Computed values

With r2SCAN, we obtain for Mo migration by the interstitial mechanism in In2O3 (bixbyite, charge +6) (remark: r2SCAN's barrier changed by -0.56 eV from the smaller supercell to the larger, so it may not be converged in the cell's size; In r2SCAN another form that isn't compact lies up to 0.7 eV below the one that the barrier counts from; The lowest form's or the saddle's largest moves, in the smaller cell and then in HSE06, add up to over 0.8 Å, so HSE06's value is less sure; this method missed its lab check) a migration barrier (in all three dimensions) of 2.40 eV.

Calculations on La6Sb3As2P in C2/m with r²SCAN+rVV10 yield an elastic constant (C11) of 145 GPa, an elastic constant (C12) of 23.7 GPa, an elastic constant (C13) of 25.8 GPa, an elastic constant (C22) of 111 GPa, an elastic constant (C23) of 57.9 GPa and an elastic constant (C33) of 110 GPa.

With r²SCAN with spin–orbit coupling, we obtain for conduction-band electrons in ordered Mg$_{0.5}$Zn$_{0.5}$S in R3m a Seebeck coefficient at 900 K (doping 1e+18 per cm³) of -450 μV/K, a Seebeck coefficient at 900 K (doping 1e+19 per cm³) of -257 μV/K and a Seebeck coefficient at 900 K (doping 1e+20 per cm³) of -98 μV/K.

Calculations on C$_{9}$H$_{6}$BrNO in P2$_{1}$/c with HSE06 yield a computed least direct gap of 3.95 eV and a computed band gap with spin-orbit coupling of 3.95 eV.

Calculations on Rh$_{3}$Ni$_{2}$ in R$\bar{3}$m with SevenNet-l3i5 (machine-learned potential) yield a lowest optical phonon at the zone centre (negative if imaginary) of 64.40 cm⁻¹.

With r2SCAN, we obtain for Y$_{2}$IrCu in P2$_{1}$/m a resistivity times mean free path along worst axis of 24.6 ×10⁻¹⁶ Ω m².

Calculations on YbNi$_{4}$Cd in F$\bar{4}$3m (-2% biaxial strain in the (111) plane) with PBEsol yield a lowest optical phonon at the zone centre (negative if imaginary) of 128.3 cm⁻¹.

With r2SCAN, we obtain for Ba$_{3}$Pd$_{2}$Zn$_{9}$ in Immm an interband ε2 (0.5 eV) of 82, an interband ε2 (0.75 eV) of 51, an interband ε2 (1 eV) of 34, an interband ε2 (1.25 eV) of 27, an interband ε2 (1.5 eV) of 22 and an interband ε2 (2 eV) of 15.

With r²SCAN+rVV10, we obtain for C$_{26}$H$_{30}$I$_{6}$N$_{4}$S$_{2}$ in P$\bar{1}$ a mean Bader charge (C) of 0.14 e, a mean Bader charge (H) of 0.05 e, a mean Bader charge (N) of -1.25 e, a mean Bader charge (S) of 0.61 e and a mean Bader charge (I) of -0.25 e.

With SCAN+rVV10, we obtain for WO3 in P-421m (+1.5% biaxial strain in the (001) plane) an energy relative to the unstrained cell of 2.581 meV/atom and a mean in-plane stress, positive in tension of 2.146 GPa.

With PBEsol, we obtain for HfTiGe in I4/mmm a lowest optical phonon at the zone centre (negative if imaginary) of 94.62 cm⁻¹.

Calculations on BeCdGe$_{2}$As$_{4}$ in I$\bar{4}$ with r2SCAN yield a rms displacement at 298 K (As, c) of 0.089 Å and a rms displacement at 298 K (As, perpendicular to c) of 0.089 Å.

Calculations on the BiSc$_{6}$S$_{4}$(001) surface in Cmcm (terminated by a half layer of Sc over S, Sc, S and Sc) with r2SCAN yield a tensile surface stress averaged over directions of 0.2 N/m.

Calculations on Zr$_{3}$Ru$_{4}$Sn in R$\bar{3}$m with r2SCAN yield a bulk over shear modulus of 1.95, a longitudinal sound speed of 5.89 km/s, a transverse sound speed of 3.25 km/s, a mean sound speed of 3.62 km/s, a Debye temperature of 419 K and a minimum lattice thermal conductivity of 1.0 W/(m K).

With r2SCAN, we obtain for CaLaIr$_{2}$Zn in Imm2 a states at Fermi level with spin-orbit coupling of 0.45 per eV per atom and a cohesive energy with spin-orbit coupling of 4.65 eV/atom.

With HSE06, we obtain for GaAl$_{3}$As$_{3}$Sb in Cm a lowest optical phonon at the zone centre (negative if imaginary) of 61.56 cm⁻¹.

Calculations on CaTaO2N in P21/c with r2SCAN yield an energy above hull of 51 meV/atom, a cohesive energy of 6.72 eV/atom, a density of 7.27 g/cm³ and a formation energy with spin-orbit coupling of -2.618 eV/atom.

With r2SCAN, we obtain for PdCu$_{2}$Au in Fm$\bar{3}$m (remark: elastically unstable) a density of 13 g/cm³.

Calculations on zirconium silicon selenide in P4/nmm with r2SCAN yield a phonon energy below which half of the resistivity at 77 K lies of 18 meV.

Calculations on Cs2SnSe2S in C2/m with r²SCAN+rVV10 yield a nearest neighbours (Sn–Se) of 2.47 Å, a nearest neighbours (Sn–S) of 2.49 Å and a nearest neighbours (Cs–Se) of 3.47 Å.

Calculations on La6CoRh2Pd in R3 with r2SCAN yield a unscreened plasma energy of free electrons of 2.21 eV, a least unscreened plasma energy over polarisations of 2.14 eV, a lowest plasmon of 10.22 eV, a plasmonic quality −ε1/ε2 at 633 nm of 0.01, a sunlight absorbed by an opaque piece of 44 % and a daylight through a 10 nm film of 25 %.

With r2SCAN, we obtain for SrPd$_{3}$B in I4mm a mean Bader charge (Sr) of 1.36 e, a mean Bader charge (Pd) of -0.46 e and a mean Bader charge (B) of 0.01 e.

Calculations on cobaltic oxide in Pbca with r²SCAN+U yield a nearest neighbours (Co–O) of 1.87 Å.

Calculations on InAl$_{2}$CrS$_{6}$ in C2/c (at 600 K) with r2SCAN yield a lattice thermal conductivity of 2.1 W/(m K), an isotopically pure lattice thermal conductivity of 2.1 W/(m K), a lattice thermal conductivity in 100 nm grains of 1.5 W/(m K), a lattice thermal diffusivity of 1.1 mm²/s, an isochoric heat capacity of 1.98 MJ/(m³ K) and a heat capacity weighted anharmonic linewidth percent of frequency of 3.9.

Calculations on La$_{2}$Mo$_{2}$C$_{3}$ in C2/m with r2SCAN yield a formation energy of -0.3 eV per atom.

With LAK, we obtain for CaPbTi$_{2}$O$_{6}$ in Pmm2 (remark: doubtful: it includes the strain energy of another functional's geometry) a formation energy of -3.1 eV per atom.

With PBEsol, we obtain for Fe4GaAl3 in Pmmm a formation energy of -0.3 eV per atom.

Calculations on BaSrCu2S2F2 in P4mm with r2SCAN yield a highest polar longitudinal frequency of 387 cm-1.

With r2SCAN, we obtain for Ag$_{2}$CdZn$_{3}$Ga$_{2}$S$_{8}$ in P1 (remark: signs depend on the cell's orientation) a piezoelectric stress coefficient (e11) of 0.27 C/m², a piezoelectric stress coefficient (e12) of -0.19 C/m², a piezoelectric stress coefficient (e13) of -0.17 C/m², a piezoelectric stress coefficient (e14) of 0.00 C/m², a piezoelectric stress coefficient (e15) of -0.01 C/m² and a piezoelectric stress coefficient (e16) of 0.00 C/m².

With HSEsol, we obtain for K$_{4}$Nb$_{2}$S$_{11}$ in Pca2$_{1}$ a computed band gap of 2.2 eV.

Calculations on Cu3Au-type PdCu$_{3}$ with r2SCAN (remark: metallic, and in good metals electrons carry most of the heat) yield an electronic thermal conductivity by Wiedemann Franz at 300 K of 270 W/(m K), a bulk over shear modulus of 3.23, a longitudinal sound speed of 4.89 km/s, a transverse sound speed of 2.29 km/s, a mean sound speed of 2.58 km/s, a Debye temperature of 332 K and a minimum lattice thermal conductivity of 0.98 W/(m K). As measured, PdCu3 (Fm-3m) has a Debye temperature of 323 K (calorimetric, disordered).

Calculations on BaZrV$_{2}$O$_{8}$ in P$\bar{3}$m1 with r2SCAN yield an electrons per atom (filled shells, Ba 5p) of 5.9, a band centre from the valence band top (filled shells, Ba 5p) of -10.28 eV, an electrons per atom (filled shells, Zr 4d) of 1.7, a band centre from the valence band top (filled shells, Zr 4d) of -3.17 eV, an electrons per atom (filled shells, V 3d) of 2.9 and a band centre from the valence band top (filled shells, V 3d) of -2.94 eV.